First-principles data

| Compound | Symmetry | Functional | DOS within ~0.4 eV of E_F [states/eV per atom] |
|---|---|---|---|
| HfZr2MoC4 | P-1 | DFT-HSE06 | 0.264 |